{"compound": "Ta7Fe", "space_group": "Im-3m", "method": "DFT-PBEsol", "unit cell volume [Å³]": 266.8, "number of atoms in the cell": 16}
{"compound": "Sc2NiTl", "space_group": "P4/mmm", "method": "MACE-MPA-0 (machine-learned potential)", "conventional cell volume (Z = 1) [Å³]": 78.74}
{"compound": "ZnTiSn(PO4)3", "space_group": "R3c", "method": "r2SCAN+U", "unit cell volume (hexagonal axes) [Å³]": 1355, "number of formula units Z": 6}
{"compound": "LiCaAs", "space_group": "Pnma", "method": "DFT-r2SCAN", "cell volume [Å³]": 245.6, "number of atoms in the cell": 12}
{"compound": "ordered W1.5Mo1.5Al", "space_group": "Pmm2", "method": "DFT-PBEsol", "cell volume V [Å³]": 120.3, "number of atoms in the cell": 8}
{"compound": "Ba2AuO2I", "space_group": "R-3m", "method": "DFT-HSE06", "conventional cell volume (hexagonal axes, Z = 3) [Å³]": 518.9, "volume per atom [Å³]": 28.83}
{"compound": "Pt5Mg", "space_group": "P4/mmm", "method": "DFT-PBEsol", "volume of the conventional unit cell (6 atoms) [Å³]": 90.61, "volume per atom [Å³]": 15.10}
{"compound": "ordered CaInSb0.5As0.5", "space_group": "Pm", "method": "DFT-PBEsol", "unit cell volume [Å³]": 171.5, "number of atoms in the cell": 6}
{"compound": "Zn2TiTe4", "space_group": "P2", "method": "r2SCAN+rVV10", "volume of the unit cell [Å³]": 2125, "number of atoms in the cell": 77}
{"compound": "SnPb4SeTe4", "space_group": "C2/m", "method": "revPBE0", "cell volume V (Z = 2) [Å³]": 673.5, "volume per atom [Å³]": 33.68}
{"compound": "Ca2Co2N3", "space_group": "C2/m", "method": "DFT-PBEsol", "unit-cell volume [Å³]": 170.3, "number of atoms in the cell": 14}
{"compound": "Rb4GeS4", "space_group": "P-43m", "method": "SevenNet-0 (machine-learned potential)", "conventional cell volume (Z = 1) [Å³]": 312.8}
{"compound": "KLuAgTe3", "space_group": "P2_1/m", "method": "r2SCAN+rVV10", "volume of the unit cell (12 atoms) [Å³]": 386.8, "volume per atom [Å³]": 32.23}
{"compound": "SrPbCl4", "space_group": "P4/mmm", "method": "SevenNet-0 (machine-learned potential)", "cell volume [Å³]": 177.0, "number of atoms in the cell": 6}
{"compound": "AsSeBr", "space_group": "P6_3mc", "method": "r2SCAN+D3(BJ)", "unit-cell volume (Z = 2) [Å³]": 154.2}
{"compound": "Li2RhInO4", "space_group": "P-3m1", "method": "DFT-PBEsol", "volume of the conventional unit cell [Å³]": 99.68, "number of atoms in the cell": 8}